First-principles data

crystal; symmetry; system; theory; remark; ΔE_sub [eV]
GaAl3N4; Cc; O substituting for N (site 4 of 4), 1 in 16; MACE-MPA-0 (machine-learned potential); -; -2.16
CaPd2Sn; P63/mmc, hexagonal; germanium replacing tin, 1 in 8; HSE06 hybrid DFT; -; 0.36
Ba3CaTe4; Cmmm, orthorhombic; iodine replacing tellurium (next to 5 Ba and 1 Ca), 1 in 16; r2SCAN meta-GGA; -; 0.53
SbGaS2Te; Cc; I substituting for Te, 1 in 6; HSE06 hybrid DFT; doubtful: it includes the strain energy of another functional's geometry; 0.10